DFT results

## LaCu2AsN [Cmcm]
DFT (r2SCAN) results
mean Bader basin volume (La): 19.4 Å³
mean Bader basin volume (Cu): 12.5 Å³
mean Bader basin volume (As): 20.6 Å³
mean Bader basin volume (N): 13.2 Å³

## Ca11Au4In9 [Cmmm]
DFT (r2SCAN) results
mean Bader basin volume (Ca): 15.0 Å³
mean Bader basin volume (Au): 31.8 Å³
mean Bader basin volume (In): 37.7 Å³

## Ca2LaGa6 [P6/mmm]
DFT (r2SCAN) results
mean Bader basin volume (Ca): 15.3 Å³
mean Bader basin volume (La): 24.3 Å³
mean Bader basin volume (Ga): 25.8 Å³

## Sc2GeP [R-3m]
DFT (r2SCAN) results
mean Bader basin volume (Sc): 11.2 Å³
mean Bader basin volume (Ge): 30.0 Å³
mean Bader basin volume (P): 26.8 Å³

## K2S2 [P-62m]
r2SCAN+rVV10 results
mean Bader basin volume (K): 22.4 Å³
mean Bader basin volume (S): 35.8 Å³

## Ca3ScZr2As6 [C2/m]
DFT (r2SCAN) results
mean Bader basin volume (Ca): 13.7 Å³
mean Bader basin volume (Sc): 11.3 Å³
mean Bader basin volume (Zr): 14.5 Å³
mean Bader basin volume (As): 32.8 Å³

## Mg12In5Ga2 [C2/m]
DFT (r2SCAN) results
mean Bader basin volume (Mg): 10.2 Å³
mean Bader basin volume (In): 42.0 Å³
mean Bader basin volume (Ga): 46.4 Å³

## Zr2MoFe3 [R-3m]
DFT (r2SCAN) results
mean Bader basin volume (Zr): 14.8 Å³
mean Bader basin volume (Mo): 19.3 Å³
mean Bader basin volume (Fe): 15.1 Å³

## V4MnFe3 [P4/mmm]
DFT (r2SCAN) results
mean Bader basin volume (V): 11.1 Å³
mean Bader basin volume (Mn): 14.8 Å³
mean Bader basin volume (Fe): 15.0 Å³

## MgPdCuSi [F-43m]
DFT (r2SCAN) results
mean Bader basin volume (Mg): 5.0 Å³
mean Bader basin volume (Pd): 19.8 Å³
mean Bader basin volume (Cu): 14.3 Å³
mean Bader basin volume (Si): 16.1 Å³

## (ClF2)(AsF6) [C2/c]
r2SCAN+rVV10 results
mean Bader basin volume (As): 5.0 Å³
mean Bader basin volume (Cl): 14.3 Å³
mean Bader basin volume (F): 14.4 Å³

## Nb2Ge [Pnma]
DFT (r2SCAN) results
mean Bader basin volume (Nb): 16.2 Å³
mean Bader basin volume (Ge): 19.0 Å³